First-principles data

Cs2SrZnBr6 (space group Fm-3m) by AM05+U → ν_H 0.311, polycrystalline P-wave velocity 2.878 km s⁻¹, transverse acoustic velocity v_T in polycrystalline form 1.508 km s⁻¹, elastic-constant Debye temperature T_D 153.9 K
iron palladium platinum boride (Fe₄PdPtB₄) (space group P4/m) by r²SCAN → ν_H 0.288, polycrystalline P-wave velocity 6.096 km s⁻¹, transverse acoustic velocity v_T in polycrystalline form 3.327 km s⁻¹, elastic-constant Debye temperature T_D 515.1 K
intermetallic Zr₆AgIn (space group Pm3̄) by HSE06 → ν_H 0.260, polycrystalline P-wave velocity 4.907 km s⁻¹, transverse acoustic velocity v_T in polycrystalline form 2.796 km s⁻¹, elastic-constant Debye temperature T_D 331.0 K
gold vanadium telluride (Au₃VTe₄) (space group P4̄3m) by vdW-DF → ν_H 0.343, polycrystalline P-wave velocity 2.429 km s⁻¹, transverse acoustic velocity v_T in polycrystalline form 1.188 km s⁻¹, elastic-constant Debye temperature T_D 123.8 K
lithium zinc phosphide (LiZnP) (space group F4̄3m) by LDA → ν_H 0.193, polycrystalline P-wave velocity 6.327 km s⁻¹, transverse acoustic velocity v_T in polycrystalline form 3.901 km s⁻¹, elastic-constant Debye temperature T_D 522.9 K
Hf₂CS (space group R3̄m) by PBEsol → ν_H 0.251, polycrystalline P-wave velocity 5.300 km s⁻¹, transverse acoustic velocity v_T in polycrystalline form 3.058 km s⁻¹, elastic-constant Debye temperature T_D 412.9 K